Task: estimate the r²SCAN result for monoclinic Al₉Cu₃Y₂ [C2/c, #15].
Answer: average Bader volume per Y atom 16.3 Å³, average Bader volume per Cu atom 21.1 Å³ and average Bader volume per Al atom 15.3 Å³

Q: What does r2SCAN+rVV10 give for monoclinic BiTl₂P₂S₇ [C2/c, #15]?
A: The average Bader volume per Tl atom is 32.0 Å³, the average Bader volume per Bi atom is 21.2 Å³, the average Bader volume per P atom is 10.1 Å³ and the average Bader volume per S atom is 28.3 Å³.

Task: estimate the r²SCAN result for hexagonal GaTi₄CN₂ [P6₃/mmc, #194].
Answer: average Bader volume per Ti atom 8.7 Å³, average Bader volume per Ga atom 21.0 Å³, average Bader volume per C atom 12.2 Å³ and average Bader volume per N atom 11.4 Å³

Task: estimate the r²SCAN result for hexagonal LiKSO₄.
Answer: average Bader volume per K atom 19.7 Å³, average Bader volume per Li atom 3.0 Å³, average Bader volume per S atom 3.5 Å³ and average Bader volume per O atom 17.2 Å³

Task: estimate the r²SCAN result for Rb2K2Sb2O5 [Cm].
Answer: average Bader volume per Rb atom 26.9 Å³, average Bader volume per K atom 21.0 Å³, average Bader volume per Sb atom 28.3 Å³ and average Bader volume per O atom 19.0 Å³

Task: estimate the r2SCAN+U result for triclinic MgFe₄P₄O₁₆ [P1, #1].
Answer: average Bader volume per Mg atom 5.5 Å³, average Bader volume per Fe atom 11.1 Å³, average Bader volume per P atom 2.8 Å³ and average Bader volume per O atom 17.7 Å³

Task: estimate the r²SCAN result for trigonal Li₅AtCl₄ [P3m1, #156].
Answer: average Bader volume per Li atom 3.9 Å³, average Bader volume per At atom 55.6 Å³ and average Bader volume per Cl atom 39.2 Å³

Task: estimate the r2SCAN+rVV10 result for monoclinic Sn₂SbCl₇ [C2/c, #15].
Answer: average Bader volume per Sn atom 27.7 Å³, average Bader volume per Sb atom 22.6 Å³ and average Bader volume per Cl atom 30.2 Å³

Q: What does r²SCAN give for Ni3Se8 [R-3]?
A: The average Bader volume per Ni atom is 11.3 Å³ and the average Bader volume per Se atom is 22.4 Å³.

Q: What does r²SCAN give for cubic ZnZr₆Hf [Pm3̄, #200]?
A: The average Bader volume per Hf atom is 25.6 Å³, the average Bader volume per Zr atom is 20.8 Å³ and the average Bader volume per Zn atom is 24.9 Å³.

Q: What does r²SCAN give for monoclinic La₂Se₃O₁₂ [C2/c, #15]?
A: The average Bader volume per La atom is 18.1 Å³, the average Bader volume per Se atom is 8.4 Å³ and the average Bader volume per O atom is 16.7 Å³.

Task: estimate the r²SCAN result for Sc2Fe2B2C [C2/m].
Answer: average Bader volume per Sc atom 10.1 Å³, average Bader volume per Fe atom 11.4 Å³, average Bader volume per B atom 12.7 Å³ and average Bader volume per C atom 11.9 Å³

Task: estimate the r2SCAN+U result for monoclinic Ti₄CO₅ [C2/m, #12].
Answer: average Bader volume per Ti atom 7.6 Å³, average Bader volume per C atom 12.2 Å³ and average Bader volume per O atom 13.4 Å³

Task: estimate the r²SCAN result for SrCaLa2In4 [R-3m].
Answer: average Bader volume per Sr atom 20.5 Å³, average Bader volume per Ca atom 15.8 Å³, average Bader volume per La atom 27.1 Å³ and average Bader volume per In atom 39.3 Å³

Q: What does r²SCAN give for Pt3Au2In8 [Cmmm]?
A: The average Bader volume per Pt atom is 23.4 Å³, the average Bader volume per Au atom is 25.3 Å³ and the average Bader volume per In atom is 19.6 Å³.

Task: estimate the r²SCAN result for tetragonal ZnNi₅Sb [P4/mmm, #123].
Answer: average Bader volume per Ni atom 12.0 Å³, average Bader volume per Zn atom 10.4 Å³ and average Bader volume per Sb atom 20.0 Å³

Task: estimate the r²SCAN result for orthorhombic Nb₂Bi₂RaO₉ [Fmm2, #42].
Answer: average Bader volume per Ra atom 22.6 Å³, average Bader volume per Bi atom 20.3 Å³, average Bader volume per Nb atom 9.3 Å³ and average Bader volume per O atom 13.7 Å³

Task: estimate the r2SCAN+rVV10 result for NaSnSbBr6 [P42nm].
Answer: average Bader volume per Na atom 9.6 Å³, average Bader volume per Sn atom 23.3 Å³, average Bader volume per Sb atom 20.6 Å³ and average Bader volume per Br atom 41.1 Å³

Q: What does r2SCAN+U give for trigonal PuMnAgO₆ [P3̄1c, #163]?
A: The average Bader volume per Ag atom is 16.7 Å³, the average Bader volume per Mn atom is 6.8 Å³, the average Bader volume per Pu atom is 13.5 Å³ and the average Bader volume per O atom is 13.1 Å³.

Q: What does r2SCAN+U give for triclinic AcPuO₆H₂ [P1̄, #2]?
A: The average Bader volume per Ac atom is 21.9 Å³, the average Bader volume per Pu atom is 13.4 Å³, the average Bader volume per O atom is 14.6 Å³ and the average Bader volume per H atom is 1.7 Å³.

Q: What does r²SCAN give for hexagonal Al₃PtY₃Si₂ [P6̄2m, #189]?
A: The average Bader volume per Y atom is 15.5 Å³, the average Bader volume per Pt atom is 35.8 Å³, the average Bader volume per Al atom is 10.7 Å³ and the average Bader volume per Si atom is 29.9 Å³.

Q: What does r2SCAN+rVV10 give for triclinic AuY₆Br₁₀ [P1̄, #2]?
A: The average Bader volume per Y atom is 16.2 Å³, the average Bader volume per Au atom is 39.3 Å³ and the average Bader volume per Br atom is 37.9 Å³.

Task: estimate the r2SCAN+rVV10 result for cubic ZnLa₃N [Pm3̄m, #221].
Answer: average Bader volume per La atom 26.1 Å³, average Bader volume per Zn atom 36.7 Å³ and average Bader volume per N atom 14.4 Å³

Task: estimate the r²SCAN result for rhombohedral InSc₂Se [R3m, #160].
Answer: average Bader volume per Sc atom 13.2 Å³, average Bader volume per In atom 36.0 Å³ and average Bader volume per Se atom 27.8 Å³

Task: estimate the r2SCAN+U result for monoclinic CeBa₂SbO₆ [C2/m, #12].
Answer: average Bader volume per Ba atom 23.7 Å³, average Bader volume per Ce atom 16.8 Å³, average Bader volume per Sb atom 8.9 Å³ and average Bader volume per O atom 14.4 Å³

Task: estimate the r2SCAN+rVV10 result for beta-AgI [P63mc].
Answer: average Bader volume per Ag atom 25.2 Å³ and average Bader volume per I atom 43.3 Å³

Task: estimate the r²SCAN result for hexagonal In₃Co₂La₃ [P6̄2m, #189].
Answer: average Bader volume per La atom 23.9 Å³, average Bader volume per Co atom 21.6 Å³ and average Bader volume per In atom 30.5 Å³

Q: What does r²SCAN give for monoclinic AlZn₃Sr₂ [Cm, #8]?
A: The average Bader volume per Sr atom is 20.3 Å³, the average Bader volume per Zn atom is 26.4 Å³ and the average Bader volume per Al atom is 24.7 Å³.

Q: What does r2SCAN+rVV10 give for rhombohedral La₈Sb₄AsTe₃ [R3̄m, #166]?
A: The average Bader volume per La atom is 24.4 Å³, the average Bader volume per Sb atom is 44.1 Å³, the average Bader volume per As atom is 39.0 Å³ and the average Bader volume per Te atom is 43.0 Å³.

Q: What does r2SCAN+rVV10 give for Na2InAcI6 [R3]?
A: The average Bader volume per Na atom is 10.2 Å³, the average Bader volume per In atom is 32.8 Å³, the average Bader volume per Ac atom is 27.6 Å³ and the average Bader volume per I atom is 56.1 Å³.

Task: estimate the r²SCAN result for tetragonal SnInAu₆ [I4/mmm, #139].
Answer: average Bader volume per Au atom 20.0 Å³, average Bader volume per In atom 16.1 Å³ and average Bader volume per Sn atom 17.5 Å³

Task: estimate the r²SCAN result for trigonal In₂Ag₂MgLa [P3̄m1, #164].
Answer: average Bader volume per La atom 25.6 Å³, average Bader volume per Mg atom 7.1 Å³, average Bader volume per Ag atom 27.1 Å³ and average Bader volume per In atom 28.2 Å³